DFT results

We ran r2SCAN+rVV10 on GdBiS3 [Pnma, No. 62] and found that its conventional cell volume (20 atoms) is 468.0 Å³. We ran PET-OMAD-S+D3(BJ) (machine-learned potential) on CsRbIn2Cl6 [Cm, No. 8] and found that its conventional cell volume (20 atoms) is 652.2 Å³. We ran rev-vdW-DF2 on Al2In2N3As [P3m1, No. 156] and found that its conventional cell volume (Z = 1) is 128.0 Å³. When ReNCl2F3 [P-1] is calculated with DFT (r2SCAN), the conventional cell volume is 293.7 Å³ and the number of formula units Z is 2. When Mg3Zn4Ga4 [Immm, No. 71] is calculated with DFT (r2SCAN), the conventional cell volume (22 atoms) is 381.0 Å³. When SrV2Rh2 [Fddd, No. 70] is calculated with DFT-PBE, the conventional cell volume (40 atoms) is 816.0 Å³. We ran DFT-PBE on LaN2 [C2/c, No. 15] and found that its conventional cell volume (12 atoms) is 177.8 Å³. When AgCrF4 [Cmmm] is calculated with r2SCAN+U, the conventional cell volume (12 atoms) is 170.3 Å³. We ran MACE-MPA-0 (machine-learned potential) on Cs3RbOCl2 [Immm, No. 71] and found that its conventional cell volume is 546.7 Å³ and its number of atoms in the cell is 14. We ran r2SCAN+D3(BJ) on Ti6P3Se4S2 [C2/m] and found that its conventional cell volume (Z = 2) is 554.2 Å³. When fluorite-type tin dioxide [Fm-3m, No. 225] is calculated with DFT (r2SCAN), the conventional cell volume (Z = 4) is 130.1 Å³ and the volume per atom is 10.84 Å³. When NdCo2In [Pmma, No. 51] is calculated with DFT (r2SCAN), the conventional cell volume (8 atoms) is 154.8 Å³. When Y2Sc2HfZrO10 [Cm, No. 8] is calculated with DFT-PBE, the conventional cell volume is 471.7 Å³ and the number of formula units Z is 2. When Hf3Ni [Cmcm, No. 63] is calculated with DFT (r2SCAN), the conventional cell volume is 306.8 Å³, the number of formula units Z is 4 and the volume per atom is 19.17 Å³. When HfCrN2 [P-6m2] is calculated with DFT-PBEsol, the conventional cell volume is 39.06 Å³, the number of formula units Z is 1 and the volume per atom is 9.765 Å³. We ran mBEEF on zinc-blende ZnO and found that its conventional cell volume (8 atoms) is 96.75 Å³ and its volume per atom is 12.09 Å³. When Nd2Tb4O8(O2) [Cm, No. 8] is calculated with DFT (r2SCAN), the conventional cell volume is 455.0 Å³ and the number of atoms in the cell is 32. We ran DFT (r2SCAN) on Ba5PdSn4 [P-1, No. 2] and found that its conventional cell volume is 772.8 Å³ and its number of formula units Z is 2. When Nb3W5 [Im-3m, No. 229] is calculated with rMS-RPBEl, the conventional cell volume is 263.0 Å³ and the number of atoms in the cell is 16. We ran DFT-PBEsol on Ta3Co2Ga3 [P-62m, No. 189] and found that its conventional cell volume (Z = 1) is 117.6 Å³ and its volume per atom is 14.69 Å³. We ran DFT (r2SCAN) on BaCo6Ni6B6 [R-3m, No. 166] and found that its conventional cell volume (hexagonal axes, 57 atoms) is 582.0 Å³. When W3PN2 [R32, No. 155] is calculated with DFT (r2SCAN), the conventional cell volume (hexagonal axes) is 214.8 Å³ and the number of formula units Z is 3. When LaCu [Pm-3m] is calculated with DFT-PBEsol, the conventional cell volume is 46.26 Å³ and the number of formula units Z is 1. When SrAlSn [P63/mmc, No. 194] is calculated with DFT (r2SCAN), the conventional cell volume is 345.8 Å³ and the number of formula units Z is 4.